First-principles data

crystal & space group & functional & result \\
\hline
Sn$_2$Ge$_3$ & R$\bar{3}$m & GFN1-xTB (tight binding) & volume of the unit cell (hexagonal axes) 826.1 Å³; number of formula units Z 6 \\
ZrAgInAl & Pmmm & r2SCAN & volume of the unit cell (Z = 1) 76.87 Å³ \\
Hf2SnC & R-3m & r2SCAN & volume of the unit cell (hexagonal axes) 210.4 Å³; number of formula units Z 3 \\
HfZr$_3$C$_3$N & R3m & PBEsol & volume of the unit cell (hexagonal axes) 297.4 Å³; number of atoms in the cell 24; volume per atom 12.39 Å³ \\
LuCoC & P42/mmc & BEEF-vdW & volume of the unit cell (Z = 2) 86.24 Å³ \\
Nb$_{11}$ReSi$_{24}$ & C222 & r2SCAN & volume of the unit cell (72 atoms) 1036 Å³ \\
SnSi3Ge4 & Cm & CHGNet 0.3.0 (machine-learned potential) & volume of the unit cell 380.9 Å³; number of atoms in the cell 16; volume per atom 23.81 Å³ \\
Ti$_2$Ni$_6$B & Fm$\bar{3}$m & PBEsol & volume of the unit cell 395.8 Å³; number of atoms in the cell 36; volume per atom 10.99 Å³ \\
MnCoGe & Pnma & r2SCAN & volume of the unit cell (Z = 4) 155.6 Å³ \\
LaHf$_2$Zn$_3$In$_6$ & C2/m & HSE06 & volume of the unit cell (Z = 2) 517.3 Å³ \\
ZnYPd2 & P4/mmm & PBEsol & volume of the unit cell 68.75 Å³; number of atoms in the cell 4 \\
Si3Ge3N8 & Pm & r2SCAN & volume of the unit cell (14 atoms) 158.6 Å³ \\